First-principles data

Compound & Space group & Functional & Volume of the unit cell (Z = 1) [Å³] \\
\hline
BaLa23V7BO48 & Pm & HSE06 & 1269 \\